Sc3IrRhPb in P4mm
functional: PET-OMat-S (machine-learned potential)
unit cell volume: 117.9 Å³
number of formula units Z: 1

ScInN2 in P3m1
functional: SevenNet-l3i5 (machine-learned potential)
cell volume: 179.9 Å³
number of atoms in the cell: 12

Ba$_4$NaCuO$_6$ in C2/m, no. 12
functional: HSE06
volume of the conventional unit cell: 422.8 Å³
number of atoms in the cell: 24

Si$_4$S$_7$O in P1, no. 1
functional: r2SCAN
volume of the unit cell (12 atoms): 257.6 Å³

In$_4$TeSe$_2$S in P3m1, no. 156
functional: SevenNet-0+D3(BJ) (machine-learned potential)
unit cell volume (8 atoms): 240.2 Å³

KNa$_3$ in Fm$\bar{3}$m, no. 225
functional: PBE
unit cell volume (16 atoms): 692.9 Å³

zinc blende ZnS
functional: LDA
volume of the unit cell: 152.3 Å³
number of atoms in the cell: 8

TaCu3 in P-6m2
functional: HSE06
conventional cell volume: 56.01 Å³
number of formula units Z: 1